tetragonal Ti2PtBe2 [P4/mbm, #127] was studied in r2SCAN meta-GGA, where its calculated E_g equals 0.00 eV.

rhombohedral CoRh2GeO6 [R3, #146] was studied in HSE06 hybrid DFT, where its calculated E_g equals 3.01 eV.

FrBa2Cr2F11 [I4/mmm] was studied in HSE06 hybrid DFT, where its calculated E_g equals 5.88 eV.

Experimentally, ZnGeAs2 (I-42d) has a band gap of 1.15 eV (chalcopyrite, at Γ). chalcopyrite ZnGeAs2 [I-42d, #122] was studied in r2SCAN meta-GGA, where its calculated E_g equals 0.56 eV.

Within HSE06 hybrid DFT, triclinic Er7C2NI12 [P-1, #2] (remark: 4f levels left out) is found to have a calculated E_g of 1.82 eV.

Ga6Al2P4SbAs3 [Cm] was studied in DFT (PBEsol), where its calculated E_g equals 0.44 eV.

tetragonal Ba3Tb2O5Cl2 [I4/mmm, #139] was studied in HSE06 hybrid DFT (remark: 4f levels left out), where its calculated E_g equals 5.00 eV.

Within HSE06 hybrid DFT, Ag4SF2 [P2/m] is found to have a calculated E_g of 0.00 eV.